1. CoC₃₄O₄ (#166): r²SCAN+rVV10 energy above hull 407 meV/atom, cohesive energy 6.97 eV/atom, density 1.97 g/cm³
2. Ga₃InO₆ (#8): r2SCAN meta-GGA energy above hull 96 meV/atom, cohesive energy 4.73 eV/atom, density 5.97 g/cm³